First-principles data

Tl2SrCaF6 (P21/c) by DFT (r2SCAN) => unit cell volume 372.2 Å³, number of atoms in the cell 20, volume per atom 18.61 Å³
Nb2TiWS8 (Cm) by DFT (PBEsol) => volume of the unit cell 501.5 Å³, number of atoms in the cell 24
monoclinic LuYLi6P4 (C2/m) by DFT (PBEsol) => cell volume 367.4 Å³, number of formula units Z 2, volume per atom 15.31 Å³
trigonal TiHf2C3 (P-3m1) by DFT (PBE) => cell volume V (6 atoms) 70.71 Å³
WNi4Cu (F-43m) by MACE-MPA-0 (machine-learned potential) => cell volume V 281.6 Å³, number of atoms in the cell 24
KNi2S2 (I4/mmm) by SevenNet-l3i5 (machine-learned potential) => unit cell volume (10 atoms) 184.9 Å³
rhombohedral CoCuS2 (R-3m) by DFT (r2SCAN) => unit cell volume (hexagonal axes, 12 atoms) 192.5 Å³
2H-AlCuO2 (P6_3/mmc) by PET-OMat-S (machine-learned potential) => unit cell volume 81.59 Å³, number of formula units Z 2